Calculations on Ba$_4$Ru$_3$NbO$_{12}$ (#166) with DFT (r2SCAN) yield a normalized volume derivative of the magnetic moment, (V/M)(dM/dV) of 1.12 and a bulk modulus of elasticity of 137 GPa.
Calculations on MgPdIr$_2$O$_6$ (#65) with DFT (r2SCAN) yield a normalized volume derivative of the magnetic moment, (V/M)(dM/dV) of 0.22 and a bulk modulus of elasticity of 210 GPa.